Calculated properties

| Compound | Symmetry | Method | Result |
|---|---|---|---|
| Zr4ZnAl | I422 | r2SCAN | average Bader charge of Zr 0.66 e; average Bader charge of Zn -1.71 e; average Bader charge of Al -0.75 e |
| Ag2CdS2Se2Si | C2, #5 | r2SCAN | average Bader charge of Ag 0.39 e; average Bader charge of Cd 0.91 e; average Bader charge of Si 2.44 e; average Bader charge of Se -0.94 e; average Bader charge of S -1.13 e |